## fcc palladium
r²SCAN+D4 results
spin moment of Pd: 0.44 μB